DFT results

## monoclinic ordered CdSe<sub>0.125</sub>S<sub>0.375</sub>Te<sub>0.5</sub> in Pm, monoclinic
HSE06 hybrid DFT results
unit cell volume: 490.2 Å³
number of atoms in the cell: 16